Calculated properties

compound & symmetry & method & result \\
\hline
Hf2SnO6 & I4/mmm & SevenNet-0 (machine-learned potential) & cell volume V 200.7 Å³; number of formula units Z 2; volume per atom 11.15 Å³ \\
rhombohedral La2BiTe & R-3m & PBEsol & cell volume V (hexagonal axes) 407.7 Å³; number of formula units Z 3 \\
CoNi5Te8 & F-43m & SevenNet-l3i5 (machine-learned potential) & cell volume V (Z = 4) 1224 Å³; volume per atom 21.86 Å³ \\
La2Cu(SeO3)4 & P21/c & r2SCAN+U & cell volume V 600.0 Å³; number of atoms in the cell 38 \\
triclinic Mn4AlSi3N8 & P1 & r2SCAN & cell volume V 172.0 Å³; number of atoms in the cell 16 \\
triclinic C5H5N9O6 & P-1 & r2SCAN+rVV10 & cell volume V (50 atoms) 508.0 Å³ \\
InB2N3 & P63/m & optB88-vdW & cell volume V 135.3 Å³; number of atoms in the cell 12 \\
orthorhombic CsRbLi2Zn2O4 & C222 & r2SCAN & cell volume V 292.4 Å³; number of formula units Z 2 \\
ScAg2Cd & Fm-3m & RPBE & cell volume V 322.3 Å³; number of atoms in the cell 16 \\
orthorhombic BaIrIn2 & Cmcm & PBEsol & cell volume V (16 atoms) 400.3 Å³; volume per atom 25.02 Å³ \\
Sc3Mg5Cu5Sn8 & R3m & r2SCAN & cell volume V (hexagonal axes) 1375 Å³; number of atoms in the cell 63; volume per atom 21.83 Å³ \\
rhombohedral SrAl2TiO6 & R32 & rSCAN & cell volume V (hexagonal axes) 302.8 Å³; number of atoms in the cell 30 \\
orthorhombic Ta2NbSi6 & C222 & PBE & cell volume V 264.8 Å³; number of formula units Z 2 \\
C15H15FN2O3 & P-1 & r2SCAN+rVV10 & cell volume V 647.3 Å³; number of atoms in the cell 72 \\
NbZn2Ge & P4/mmm & MS-B86bl & cell volume V (Z = 1) 60.94 Å³ \\
orthorhombic In2AlBP4 & Amm2 & r2SCAN & cell volume V (Z = 2) 327.2 Å³ \\
monoclinic La4Ni2N & C2/m & r2SCAN & cell volume V 328.9 Å³; number of formula units Z 2 \\
tetragonal K2SeI4 & I4/mmm & PBEsol & cell volume V 584.0 Å³; number of formula units Z 2 \\
tetragonal TiRuNiGa & P4mm & PET-MAD-S 1.6 (machine-learned potential) & cell volume V 53.57 Å³; number of formula units Z 1 \\
cubic Sr3Al2Si3O12 & Ia-3d & r2SCAN & cell volume V 1795 Å³; number of atoms in the cell 160 \\
AuBi2 & Fm-3m & MACE-MPA-0 (machine-learned potential) & cell volume V 352.0 Å³; number of atoms in the cell 12 \\
cubic ZnIr2S4 & Fd-3m & r2SCAN & cell volume V 998.9 Å³; number of formula units Z 8 \\
tetragonal Sc4ZrRu5 & P4/mmm & r2SCAN+rVV10 & cell volume V 163.4 Å³; number of formula units Z 1 \\
monoclinic In2GaAlSbAs3 & Cm & PBE & cell volume V 450.8 Å³; number of formula units Z 2 \\